HSE predicts that HgAl2Se2 [R-3m] (on the lattice of HgGa2Se2) has a calculated band gap E_g of 2.05 eV.

HSE predicts that Cs3SO4H [P-43m] has a calculated smallest direct gap of 4.108 eV, a polycrystalline shear modulus in the Voigt-Reuss-Hill approximation of 10.64 GPa, a VRH Young's modulus of 26.87 GPa, a stiffness matrix element C11 of 34.06 GPa, a stiffness matrix element C12 of 11.30 GPa and a stiffness matrix element C44 of 10.17 GPa.

PET-OMAD-S (machine-learned potential) gives MgZn2Se3 [P3m1] a polycrystalline shear modulus in the Voigt-Reuss-Hill approximation of 21.68 GPa, a VRH Young's modulus of 57.56 GPa, a stiffness matrix element C11 of 90.60 GPa, a stiffness matrix element C12 of 40.44 GPa, a stiffness matrix element C13 of 34.82 GPa and a stiffness matrix element C33 of 99.91 GPa.

HSE predicts that O incorporated on the N sublattice (O_N) in Ca2 F1 N1 [Fd-3m] (remark: further charges may be stable) has an ε(-/+) − E_v of 2.19 eV and an E_c − ε(-/+) of 0.80 eV.

r²SCAN gives Au2 F8 Sr1 [I422] (remark: without LO-TO splitting) a highest phonon wavenumber at q = 0 (without LO–TO splitting) of 582 cm^-1.

r²SCAN gives U2N2Po [I4/mmm] a formation energy per atom of -1.56 eV per atom.

r²SCAN gives As1 Ce1 S1 [Pnma] a magnetic moment of 0.00 μB/atom.

r²SCAN gives 2H-GaSb (on the lattice of AlSb) a mean distance to the closest neighbouring atom of 2.674 Å and a mean distance between the gallium site and the 4 closest atoms of 2.678 Å.